Simulation summary

Within DFT (r2SCAN), Sr₅C₂Te (Imm2) is found to have a maximum atomic magnetic moment μ_max of 0.14 Bohr magnetons, a volume magnetization μ0M of 0.00 T and a magnitude of the spin polarization at the Fermi level of 0.00 %.
a Hf₃CN₂(011) slab (Immm) (terminated by a half layer of Hf, with N, Hf and C beneath) was studied in DFT (r2SCAN), where its mean in-plane tensile surface stress equals 0.6 N/m.
Chlorine substituting for oxygen (Cl_{O}) in beta-Mo₂HfO₈ (on the 8f position with (x, y, z) = (0.13, 0.46, 0.66)) was studied in r²SCAN with HSE06 band edges (remark: further charges may be stable), where its number of unpaired electrons per defect of charge +1 equals 0.00 and its number of unpaired electrons per defect of charge 0 equals 1.
TlFrCl₃ (Fm3̄m) was studied in r²SCAN+rVV10, where its average Bader charge of Fr equals 0.90 e, its average Bader charge of Tl equals 1.07 e and its average Bader charge of Cl equals -0.66 e.
Within r²SCAN+U, SnNiSbO₆ (C2/c) is found to have a bulk modulus K of 145 GPa.
Ge₃N₄ (I4̄3d) was studied in DFT (r2SCAN) (remark: doubtful: two programs disagree under PBEsol), where its mean κ_lat (T = 300 K) equals 80.26 W m-1 K-1 and its mean phonon thermal conductivity κph at 300 K, excluding phonon-isotope scattering equals 92.99 W m-1 K-1.
InBiSe₃ (R3m) was studied in r²SCAN+rVV10, where its distance between the nearest indium and selenium atoms equals 2.68 Å and its distance between the nearest bismuth and selenium atoms equals 2.82 Å.
Within DFT (r2SCAN), Ru₃La₂Si₅ (P4/mnc) is found to have a ρλ along the worst axis of 48.7 ×10⁻¹⁶ Ω m².